First-principles data

Task: estimate the TM result for Cu3CoSe4 (P-43m) (remark: other calculations of this phase find no net moment).
Answer: magnetic moment 1.59 μB per formula unit

Q: What does r2SCAN give for the silver palladium fluoride Ag3PdF8 (R-3m)?
A: The magnetic moment is 1.00 μB per formula unit.

Q: What does r2SCAN give for Li2Fe3Ni9AlP6 (P-6)?
A: The magnetic moment is 6.76 μB per formula unit.

Task: estimate the r2SCAN+rVV10 result for HgAu2SeS (Cm).
Answer: magnetic moment 0.00 μB per formula unit